DFT results

## Po1 Se2 (space group C2/m)
HSE06+D3 results
unit cell volume: 162.5 Å³
number of formula units Z: 2